Simulation summary

* rhombohedral FrYSe<sub>2</sub> in R-3m, rhombohedral, -0.8% [11-20] uniaxial strain: HSE06 hybrid DFT lowest optical phonon at the zone centre (negative if imaginary) 46.27 cm⁻¹